- orthorhombic YTe$_2$S [Cmcm, No. 63]: r²SCAN+rVV10 sliding barrier ΔE$_{slide}$ 4.43 meV/Å², energy barrier for interlayer sliding at the more resistant gap if two exist 4.43 meV/Å²
- orthorhombic SiSe [Pnma, No. 62]: r²SCAN+D4 sliding barrier ΔE$_{slide}$ 8.71 meV/Å², energy barrier for interlayer sliding at the more resistant gap if two exist 8.71 meV/Å²
- monoclinic HfSe$_3$ [P2$_1$/m, No. 11]: r²SCAN+rVV10 sliding barrier ΔE$_{slide}$ 2.73 meV/Å², energy barrier for interlayer sliding at the more resistant gap if two exist 2.73 meV/Å²
- monoclinic CrICl$_2$ [C2/m, No. 12]: rev-vdW-DF2 sliding barrier ΔE$_{slide}$ 2.13 meV/Å², energy barrier for interlayer sliding at the more resistant gap if two exist 2.13 meV/Å²
- trigonal SbSI [P-3m1, No. 164]: r²SCAN+D4 sliding barrier ΔE$_{slide}$ 0.98 meV/Å², energy barrier for interlayer sliding at the more resistant gap if two exist 1.73 meV/Å²
- trigonal MnZrI$_6$ [P-31c, No. 163]: r²SCAN+rVV10 sliding barrier ΔE$_{slide}$ 1.55 meV/Å², energy barrier for interlayer sliding at the more resistant gap if two exist 1.55 meV/Å²
- InS [P63/mmc]: optB86b-vdW sliding barrier ΔE$_{slide}$ 1.64 meV/Å², energy barrier for interlayer sliding at the more resistant gap if two exist 1.64 meV/Å²
- tungstenite (WS$_2$) [P6$_3$/mmc, No. 194]: r²SCAN+D4 sliding barrier ΔE$_{slide}$ 2.33 meV/Å², energy barrier for interlayer sliding at the more resistant gap if two exist 2.33 meV/Å²